Calculated properties

- Cd5Se4S [P3m1]: HSE06, with r²SCAN's spin-orbit correction calculated energy gap of the photodiode's absorbing layer 1.46 eV
- stannite Cu2ZnGeS4 [I-42m]: HSE06, with r²SCAN's spin-orbit correction calculated energy gap of the photodiode's absorbing layer 1.62 eV